Simulation summary

1. monoclinic GeKRbSSe2 (space group C2/m, No. 12): r2SCAN + spin-orbit coupling magnitude of the valence-band spin splitting 0.00 meV, valence-band spin-splitting coefficient α 0.00 eV Å, spin splitting ΔCB 0.00 meV, spin-splitting strength α in the conduction band 0.00 eV Å
2. monoclinic MgO8P2Si (space group C2/m, No. 12): PET-OMAD-S (machine-learned potential) frequency of the lowest Γ-point optical mode (negative values denote imaginary frequencies) 144.2 1/cm, directionally averaged lattice thermal conductivity κL at 300 K 8.959 W/m-K, isotopically pure lattice thermal conductivity κ_pure at 300 K, averaged over x, y and z 9.010 W/m-K
3. hexagonal BiCZr2 (space group P63/mmc, No. 194): r²SCAN C11 186 GPa, C12 117 GPa, C13 84.2 GPa, C33 207 GPa, C44 78.3 GPa
4. orthorhombic Al2BaGaPd2 (space group Cmcm, No. 63): r²SCAN Bader partial charge averaged over Ba sites 1.15 e, Bader partial charge averaged over Pd sites -1.72 e, Bader partial charge averaged over Ga sites -0.33 e, Bader partial charge averaged over Al sites 1.31 e
5. orthorhombic MoSc3 (space group Immm, No. 71): r²SCAN D_calc 4.598 g/cm3, average nearest-neighbor distance ⟨dNN⟩ 2.888 angstrom, unit-cell edge length a 4.070 angstrom, b 4.819 angstrom, lattice constant c 8.501 angstrom, mean bond length between the Sc site and its 14 nearest neighbours 3.240 angstrom
6. Ni3Ti-type Pd3Ti, Mn(Ti) defect (site 2 of 2), on 1 of 12 sublattice sites: SevenNet-0 (machine-learned potential) energy of substitution 1.4 eV
7. tetragonal CaCoLa2Y (space group P4/mmm, No. 123): r²SCAN N(EF) 1.24 per eV per atom
8. tetragonal lead tungstate (PbWO4) (space group I41/amd, No. 141): PBEsol C13 50.70 GPa, C33 144.1 GPa, C44 14.88 GPa, Poisson's ratio (Hill) 0.385, polycrystalline longitudinal elastic wave velocity vl 3.571 km s⁻¹, S-wave velocity of the polycrystalline material 1.546 km s⁻¹
9. Sr2Sb2Se5 (space group Ima2), 121Sb Mössbauer spectrum: r2SCAN+rVV10 ⟨δ⟩ relative to InSb -5.26 mm/s
10. hexagonal AuGeY (space group P63mc, No. 186): r²SCAN imaginary dielectric function ε2 (interband only) at 0.5 eV 13, imaginary dielectric function ε2 (interband only) at 0.75 eV 11, imaginary dielectric function ε2 (interband only) at 1 eV 11, imaginary dielectric function ε2 (interband only) at 1.25 eV 14, imaginary dielectric function ε2 (interband only) at 1.5 eV 19, imaginary dielectric function ε2 (interband only) at 2 eV 43
11. triclinic Al3GaS6 (space group P1, No. 1): r2SCAN+D3(BJ)-ATM (remark: doubtful) average electron effective mass 0.46 m_0
12. C19H13Br2N3O2 (space group C2/c): r2SCAN+rVV10 cell volume per atom 11 Å³/atom
13. BaPb3O4 (space group P-62c): WC directionally averaged hole effective mass (harmonic mean) 0.854 m_0
14. cementite-type nickel carbide: r²SCAN real relative permittivity (n² − k²) at 633 nm -7.2, imaginary permittivity ε″ at 633 nm 18
15. Cr2Pd4Cu3 (space group C2/m): r²SCAN 3d orbital population per Cr atom (occupied states) 4.9, occupied Cr 3d band center relative to the Fermi level -1.82 eV, 4d orbital population per Pd atom (occupied states) 9.4, occupied Pd 4d band center relative to the Fermi level -3.10 eV, 3d orbital population per Cu atom (occupied states) 9.8, occupied Cu 3d band center relative to the Fermi level -2.54 eV
16. triclinic C18H28CoN6O12 (space group P-1, No. 2): HSE06 calculated minimum direct band gap 3.86 eV